DFT results

Compound, Symmetry, Theory, Result
tetragonal Sr₂Pd₄AgBi₃, P-4m2, r2SCAN+rVV10, field gradient Vzz (Sr) -0.38 ×10²¹ V/m²; field gradient's asymmetry (Sr) 0.19; quadrupole coupling size (Sr) 2.79 MHz; highest NQR line (Sr) 0.463 MHz; field gradient Vzz (Ag) 5.75 ×10²¹ V/m²; field gradient's asymmetry (Ag) 0.00
orthorhombic MnIr₃, Cmmm, DFT-r2SCAN, field gradient Vzz (Mn) 1.67 ×10²¹ V/m²; field gradient's asymmetry (Mn) 0.03; quadrupole coupling size (Mn) 13.3 MHz; highest NQR line (Mn) 4.00 MHz
rhombohedral Ba₂CaSbO₆, R-3, DFT-r2SCAN, field gradient Vzz (Ba) 0.28 ×10²¹ V/m²; field gradient's asymmetry (Ba) 0.00; quadrupole coupling size (Ba) 1.58 MHz; highest NQR line (Ba) 0.791 MHz; field gradient Vzz (Ca) 0.06 ×10²¹ V/m²; field gradient's asymmetry (Ca) 0.00
BaLaAuTe2S, Cmcm, r2SCAN+rVV10, field gradient Vzz (Ba) -0.76 ×10²¹ V/m²; quadrupole coupling size (Ba) 4.33 MHz; highest NQR line (Ba) 2.17 MHz; field gradient Vzz (La) -4.27 ×10²¹ V/m²; field gradient's asymmetry (La) 0.20
monoclinic Sb₃Te₂Se₂, C2/m, r2SCAN+rVV10, field gradient Vzz (Te) -4.56 ×10²¹ V/m²; field gradient's asymmetry (Te) 0.13; field gradient Vzz (Se) -5.19 ×10²¹ V/m²; field gradient's asymmetry (Se) 0.09
monoclinic Cs₃Y₂USe₆, C2/m, r2SCAN+rVV10, field gradient Vzz (Y) 1.34 ×10²¹ V/m²; field gradient's asymmetry (Y) 0.04
monoclinic C₁₄H₈N₄S₂, P2₁/c, r2SCAN+rVV10, field gradient Vzz (S) 17.8 ×10²¹ V/m²; field gradient's asymmetry (S) 0.82; quadrupole coupling size (S) 29.9 MHz; highest NQR line (S) 16.5 MHz
trigonal CaAlIO₆, P-31c, DFT-r2SCAN, field gradient Vzz (O) 13.7 ×10²¹ V/m²; field gradient's asymmetry (O) 0.29; quadrupole coupling size (O) 8.48 MHz; highest NQR line (O) 2.50 MHz
orthorhombic Pd₅Si, Cmcm, DFT-r2SCAN, field gradient Vzz (Si) 2.75 ×10²¹ V/m²; field gradient's asymmetry (Si) 0.02
Zr6AsS2, Pnnm, DFT-r2SCAN, field gradient Vzz (As) -5.41 ×10²¹ V/m²; field gradient's asymmetry (As) 0.91; quadrupole coupling size (As) 40.7 MHz; highest NQR line (As) 23.0 MHz
orthorhombic SrRhH₅, Pbcm, DFT-r2SCAN, field gradient Vzz (Sr) -0.59 ×10²¹ V/m²; field gradient's asymmetry (Sr) 0.48; quadrupole coupling size (Sr) 4.38 MHz; highest NQR line (Sr) 0.716 MHz; field gradient Vzz (Rh) -10.1 ×10²¹ V/m²; field gradient's asymmetry (Rh) 0.10
hexagonal Sr₂CaAg₆, P6/mmm, DFT-r2SCAN, field gradient Vzz (Ca) -0.51 ×10²¹ V/m²; field gradient's asymmetry (Ca) 0.00; quadrupole coupling size (Ca) 0.502 MHz; highest NQR line (Ca) 0.108 MHz; field gradient Vzz (Ag) 7.81 ×10²¹ V/m²; field gradient's asymmetry (Ag) 0.29
Yb3Pd, Pnma, DFT-r2SCAN, field gradient Vzz (Pd) 5.51 ×10²¹ V/m²; field gradient's asymmetry (Pd) 0.32; quadrupole coupling size (Pd) 88.0 MHz; highest NQR line (Pd) 25.9 MHz
monoclinic MgNi₃Al₉, C2/m, DFT-r2SCAN, field gradient Vzz (Mg) -0.24 ×10²¹ V/m²; field gradient's asymmetry (Mg) 0.73; quadrupole coupling size (Mg) 1.15 MHz; highest NQR line (Mg) 0.317 MHz
orthorhombic RbCuAm₂S₄, Cmcm, DFT-r2SCAN, field gradient Vzz (Rb) -1.75 ×10²¹ V/m²; field gradient's asymmetry (Rb) 0.61; quadrupole coupling size (Rb) 5.66 MHz; highest NQR line (Rb) 3.00 MHz; field gradient Vzz (Cu) -1.88 ×10²¹ V/m²; field gradient's asymmetry (Cu) 0.76
Cs2Rb3Br3F2, I4/mmm, r2SCAN+rVV10, field gradient Vzz (Cs) 8.51 ×10²¹ V/m²; field gradient's asymmetry (Cs) 0.00; quadrupole coupling size (Cs) 0.706 MHz; highest NQR line (Cs) 0.151 MHz; field gradient Vzz (F) 0.029 ×10²¹ V/m²; field gradient's asymmetry (F) 0.00
tetragonal MgMn₂F₆, P4₂/mnm, r2SCAN+U, field gradient Vzz (Mg) 0.65 ×10²¹ V/m²; field gradient's asymmetry (Mg) 0.38; quadrupole coupling size (Mg) 3.15 MHz; highest NQR line (Mg) 0.920 MHz; field gradient Vzz (Mn) 2.60 ×10²¹ V/m²; field gradient's asymmetry (Mn) 0.02
TaNb5Ru6, Cmmm, DFT-r2SCAN, field gradient Vzz (Ta) 2.64 ×10²¹ V/m²; field gradient's asymmetry (Ta) 0.37; quadrupole coupling size (Ta) 203 MHz; highest NQR line (Ta) 42.8 MHz
Zn2Se3O8, C2/c, DFT-r2SCAN, field gradient Vzz (Zn) -2.02 ×10²¹ V/m²; field gradient's asymmetry (Zn) 0.82; quadrupole coupling size (Zn) 5.97 MHz; highest NQR line (Zn) 1.63 MHz
La2AgIn3, Pmm2, DFT-r2SCAN, field gradient Vzz (Ag) 16.3 ×10²¹ V/m²; field gradient's asymmetry (Ag) 0.14
monoclinic SrMgGe₂O₆, C2/c, DFT-r2SCAN, field gradient Vzz (Sr) 7.65 ×10²¹ V/m²; field gradient's asymmetry (Sr) 0.11; quadrupole coupling size (Sr) 56.4 MHz; highest NQR line (Sr) 9.40 MHz; field gradient Vzz (Mg) -0.66 ×10²¹ V/m²; field gradient's asymmetry (Mg) 0.33
Ca6Ag2Sn7, C2/m, DFT-r2SCAN, field gradient Vzz (Ag) -5.50 ×10²¹ V/m²; field gradient's asymmetry (Ag) 0.31
Li3MnN2, Cmcm, DFT-r2SCAN, field gradient Vzz (Mn) 4.54 ×10²¹ V/m²; field gradient's asymmetry (Mn) 0.11; quadrupole coupling size (Mn) 36.2 MHz; highest NQR line (Mn) 10.8 MHz
monoclinic La₄Sb₂PN₂, C2/m, r2SCAN+rVV10, field gradient Vzz (N) -1.13 ×10²¹ V/m²; field gradient's asymmetry (N) 0.12; quadrupole coupling size (N) 0.556 MHz; highest NQR line (N) 0.434 MHz